Simulation summary

r2SCAN predicts that AuCuAl2O4 in P-6m2 has a unit cell volume (Z = 1) of 84.22 Å³ and a volume per atom of 10.53 Å³.
WC gives rocksalt thallium monoiodide a volume of the conventional unit cell (8 atoms) of 321.7 Å³ and a volume per atom of 40.21 Å³.